Simulation summary

PBr4 (space group Cm, no. 8)
functional: r²SCAN+D4
magnetic moment: 0.00 μB per formula unit

ScFeO3 (space group P4mm)
functional: r2SCAN
remark: not the ground state
magnetic moment: 5.0 μB per formula unit

TiYF7 (space group Pmmn, no. 59)
functional: r²SCAN+rVV10
magnetic moment: 0.00 μB per formula unit

CrCa2SbO6 (space group P2_1/c, no. 14)
functional: r²SCAN+U
magnetic moment: 3.0 μB per formula unit

Al3Ca3SbSi2O14 (space group P321, no. 150)
functional: r2SCAN
magnetic moment: 0.00 μB per formula unit

AlHO (space group P2_13, no. 198)
functional: r2SCAN
magnetic moment: 0.00 μB per formula unit

Pd2Co3Fe3 (space group Fmmm, no. 69)
functional: HSE06
remark: another spin order may be lower
magnetic moment: 15.42 μB per formula unit

ScC (space group I-42d)
functional: r2SCAN
magnetic moment: 0.00 μB per formula unit

MoFe2Pt5 (space group Pbam)
functional: r2SCAN
magnetic moment: 0.00 μB per formula unit

Fe2TiZrH2 (space group Amm2, no. 38)
functional: PBE
remark: another spin order may be lower
magnetic moment: 0.56 μB per formula unit

Co3Mn2Th (space group P6/mmm, no. 191)
functional: OFR2
magnetic moment: 7.97 μB per formula unit

CoCr3Mn (space group I4mm, no. 107)
functional: PBEsol
remark: another spin order may be lower
magnetic moment: 2.38 μB per formula unit

Sc3Pt4Si4 (space group Immm)
functional: PBEsol
magnetic moment: 0.00 μB per formula unit

NaCuAsO4 (space group I-4)
functional: PBEsol+SOC
remark: another spin order may be lower
magnetic moment: 1.00 μB per formula unit

Cu2PdLi (space group P4/mmm, no. 123)
functional: r2SCAN
magnetic moment: 0.00 μB per formula unit

Li5Cu2O8 (space group Pm, no. 6)
functional: PBE
magnetic moment: 1.00 μB per formula unit

BeZn2Se3 (space group Cmc2_1, no. 36)
functional: r²SCAN+rVV10
magnetic moment: 0.00 μB per formula unit

MoScN2 (space group P6_3/mmc, no. 194)
functional: r2SCAN
magnetic moment: 0.00 μB per formula unit

ThZnN2 (space group P4/nmm, no. 129)
functional: r2SCAN
magnetic moment: 0.00 μB per formula unit

TeSe2O6 (space group Pa-3, no. 205)
functional: r²SCAN+rVV10
magnetic moment: 0.00 μB per formula unit

Mn2SiMoO7 (space group Cm)
functional: PBE+U
remark: another spin order may be lower
magnetic moment: 10.00 μB per formula unit

CrTi2N (space group R3m, no. 160)
functional: optPBE-vdW
remark: another spin order may be lower
magnetic moment: 2.17 μB per formula unit

Pd2Ti3 (space group P4/mmm, no. 123)
functional: r²SCAN+rVV10
magnetic moment: 1.24 μB per formula unit

ZnRh3MgY (space group R3m, no. 160)
functional: r2SCAN
magnetic moment: 0.00 μB per formula unit

Ni12Mo5Li2 (space group Immm, no. 71)
functional: r2SCAN
magnetic moment: 0.00 μB per formula unit

CuCsPTe2Se (space group P2_1/c, no. 14)
functional: r2SCAN
magnetic moment: 0.00 μB per formula unit

NiGe3S4 (space group Pmmm, no. 47)
functional: mBEEF
remark: another spin order may be lower
magnetic moment: 1.74 μB per formula unit

Y2In3PuTe6 (space group C2/m)
functional: r²SCAN+rVV10
magnetic moment: 0.00 μB per formula unit

AgFe2S3 (space group P2_1/c, no. 14)
functional: HSE06
remark: other calculations of this phase find no net moment
magnetic moment: 6.0 μB per formula unit

MgZr2SnSe6 (space group R3)
functional: r²SCAN+rVV10
magnetic moment: 0.00 μB per formula unit

Sn3B2S6 (space group R-3m, no. 166)
functional: PBEsol
magnetic moment: 0.00 μB per formula unit

HfMnMgSe4 (space group Imma, no. 74)
functional: r2SCAN
magnetic moment: 0.00 μB per formula unit